{"compound": "orthorhombic HfP2Se6", "space_group": "Fdd2", "method": "HSE06", "calculated smallest direct gap [eV]": 2.65, "calculated band gap including spin-orbit coupling [eV]": 2.55, "calculated min. direct gap (incl. SOC) [eV]": 2.61}
{"compound": "orthorhombic BaSr2Al2Sn2", "space_group": "Immm", "method": "r2SCAN", "reflectance at 450 nm [%]": 47, "reflectance at 550 nm [%]": 44, "reflectance at 633 nm [%]": 42, "reflectance at 650 nm [%]": 42}
{"compound": "Sr2Bi2O7", "space_group": "Imma", "system": "+1% biaxial strain in the (010) plane, other dimensions held", "method": "HSE06", "calculated smallest direct gap [eV]": 1.782, "strain energy Es [meV per atom]": 2.575, "mean biaxial stress (tension positive) [GPa]": 2.691}
{"compound": "cubic CaSc2O4", "space_group": "Fd-3m", "system": "F_O", "method": "r2SCAN with HSE06 band edges", "remark": "further charges may be stable", "number of unpaired spins in charge state +1": 0.00, "number of unpaired spins in charge state 0": 1}